CdZn4Se2Te3 (space group R3m) / Stillinger-Weber (force field) / unit-cell volume (hexagonal axes) 808.1 Å³ / number of formula units Z 3
Cd$_{2}$AuGaSe$_{2}$S$_{2}$ (space group Cm, monoclinic) / r2SCAN+rVV10 / unit-cell volume (16 atoms) 384.2 Å³
RbCuUS$_{3}$ (space group Cmcm, orthorhombic) / r2SCAN / unit-cell volume 606.5 Å³ / number of atoms in the cell 24 / volume per atom 25.27 Å³
Sr$_{2}$OBr$_{2}$ (space group Cmmm, orthorhombic) / WC / unit-cell volume (10 atoms) 253.7 Å³
Ti4ZnAlN2 (space group P-6m2) / TM / unit-cell volume 103.6 Å³ / number of formula units Z 1
Cd$_{2}$Be$_{2}$S$_{3}$Se (space group Amm2, orthorhombic) / MACE-MPA-0 (machine-learned potential) / unit-cell volume 327.2 Å³ / number of atoms in the cell 16 / volume per atom 20.45 Å³
BaZnO$_{2}$ (space group R$\bar{3}$m, rhombohedral) / HSE06 / unit-cell volume (hexagonal axes) 267.8 Å³ / number of formula units Z 3
KMgBiCl$_{6}$ (space group P312, trigonal) / r2SCAN / unit-cell volume (9 atoms) 272.4 Å³
Pd$_{2}$ScO$_{4}$ (space group I4$_{1}$/a, tetragonal) / r2SCAN / unit-cell volume 303.8 Å³ / number of formula units Z 4
GdIn3O6 (space group Ibca) / r2SCAN / unit-cell volume 1102 Å³ / number of formula units Z 8
RuIr (space group P4/mmm) / PBE / unit-cell volume (Z = 1) 28.17 Å³
Cl$_{2}$OF$_{4}$ (space group C2, monoclinic) / vdW-DF3-opt2 / unit-cell volume 205.4 Å³ / number of formula units Z 2 / volume per atom 14.67 Å³